1. YbBO2(OH) (P21/c): r2SCAN principal component of the electric field gradient at the hydrogen site 2.22 ×10²¹ V/m², H-site field-gradient asymmetry parameter 0.14, unsigned quadrupole coupling constant (QCC) of H 0.153 MHz, max. NQR freq. (H) 0.120 MHz, principal component of the electric field gradient at the boron site 2.53 ×10²¹ V/m², B-site field-gradient asymmetry parameter 0.38
2. EuNi9Si2 (I41/amd): r2SCAN principal component of the electric field gradient at the europium site 1.98 ×10²¹ V/m², Eu-site field-gradient asymmetry parameter 0.00, unsigned quadrupole coupling constant (QCC) of Eu 43.3 MHz, max. NQR freq. (Eu) 13.0 MHz, principal component of the electric field gradient at the silicon site 2.64 ×10²¹ V/m², Si-site field-gradient asymmetry parameter 0.07
3. TiNi12Ga3 (P4/mmm): r2SCAN principal component of the electric field gradient at the titanium site 0.45 ×10²¹ V/m², Ti-site field-gradient asymmetry parameter 0.00, unsigned quadrupole coupling constant (QCC) of Ti 2.66 MHz, max. NQR freq. (Ti) 0.570 MHz
4. Sm3Co4Ge13 (Pm-3n): r2SCAN principal component of the electric field gradient at the cobalt site 2.70 ×10²¹ V/m², Co-site field-gradient asymmetry parameter 0.00, unsigned quadrupole coupling constant (QCC) of Co 27.5 MHz, max. NQR freq. (Co) 5.89 MHz
5. WFeNi14 (P4/mmm): r2SCAN principal component of the electric field gradient at the tungsten site -2.23 ×10²¹ V/m², W-site field-gradient asymmetry parameter 0.00, principal component of the electric field gradient at the iron site -0.77 ×10²¹ V/m², Fe-site field-gradient asymmetry parameter 0.00
6. Y4Pd3Sn (Pmm2): r2SCAN principal component of the electric field gradient at the tin site 2.67 ×10²¹ V/m², Sn-site field-gradient asymmetry parameter 0.37
7. BaSrAuGe3 (Fmmm): r2SCAN principal component of the electric field gradient at the barium site -2.55 ×10²¹ V/m², Ba-site field-gradient asymmetry parameter 0.88, unsigned quadrupole coupling constant (QCC) of Ba 14.5 MHz, max. NQR freq. (Ba) 8.15 MHz, principal component of the electric field gradient at the strontium site 0.42 ×10²¹ V/m²
8. BaFeRuO6 (P312): r2SCAN+U principal component of the electric field gradient at the ruthenium site -23.7 ×10²¹ V/m², Ru-site field-gradient asymmetry parameter 0.00, unsigned quadrupole coupling constant (QCC) of Ru 264 MHz, max. NQR freq. (Ru) 79.2 MHz, principal component of the electric field gradient at the oxygen site 7.44 ×10²¹ V/m², O-site field-gradient asymmetry parameter 0.52
9. Sr2RhPt (Amm2): r2SCAN principal component of the electric field gradient at the rhodium site -2.57 ×10²¹ V/m²
10. CsRbUSe3 (C2/c): r2SCAN+rVV10 principal component of the electric field gradient at the cesium site -3.76 ×10²¹ V/m², Cs-site field-gradient asymmetry parameter 0.21, unsigned quadrupole coupling constant (QCC) of Cs 0.312 MHz, max. NQR freq. (Cs) 0.066 MHz, principal component of the electric field gradient at the rubidium site 3.97 ×10²¹ V/m², Rb-site field-gradient asymmetry parameter 0.68
11. EuGaTeO6 (P312): r2SCAN principal component of the electric field gradient at the gallium site 1.80 ×10²¹ V/m², Ga-site field-gradient asymmetry parameter 0.03, unsigned quadrupole coupling constant (QCC) of Ga 7.46 MHz, max. NQR freq. (Ga) 3.73 MHz, principal component of the electric field gradient at the tellurium site 2.24 ×10²¹ V/m², Te-site field-gradient asymmetry parameter 0.18
12. Sc4SnGeN (Cmcm): r2SCAN principal component of the electric field gradient at the tin site -4.12 ×10²¹ V/m², Sn-site field-gradient asymmetry parameter 0.19, principal component of the electric field gradient at the germanium site -3.29 ×10²¹ V/m², Ge-site field-gradient asymmetry parameter 0.06, unsigned quadrupole coupling constant (QCC) of Ge 15.6 MHz, max. NQR freq. (Ge) 2.59 MHz
13. Zr3RhIr2Ga3 (P-62m): r2SCAN principal component of the electric field gradient at the zirconium site 4.78 ×10²¹ V/m², Zr-site field-gradient asymmetry parameter 0.27, unsigned quadrupole coupling constant (QCC) of Zr 20.3 MHz, max. NQR freq. (Zr) 6.02 MHz, principal component of the electric field gradient at the rhodium site 9.86 ×10²¹ V/m², Rh-site field-gradient asymmetry parameter 0.00
14. NaPbIn2Br5 (Cmc21): r2SCAN+rVV10 principal component of the electric field gradient at the sodium site -0.65 ×10²¹ V/m², Na-site field-gradient asymmetry parameter 0.37, unsigned quadrupole coupling constant (QCC) of Na 1.64 MHz, max. NQR freq. (Na) 0.837 MHz, principal component of the electric field gradient at the lead site 4.24 ×10²¹ V/m², Pb-site field-gradient asymmetry parameter 0.39
15. Fe2PdAu (P4/mmm): r2SCAN principal component of the electric field gradient at the iron site 5.50 ×10²¹ V/m², Fe-site field-gradient asymmetry parameter 0.28, principal component of the electric field gradient at the palladium site 0.76 ×10²¹ V/m², Pd-site field-gradient asymmetry parameter 0.00, unsigned quadrupole coupling constant (QCC) of Pd 12.1 MHz, max. NQR freq. (Pd) 3.62 MHz
16. Ti3V (Cmcm): r2SCAN principal component of the electric field gradient at the vanadium site 0.35 ×10²¹ V/m², V-site field-gradient asymmetry parameter 0.58, unsigned quadrupole coupling constant (QCC) of V 0.434 MHz, max. NQR freq. (V) 0.090 MHz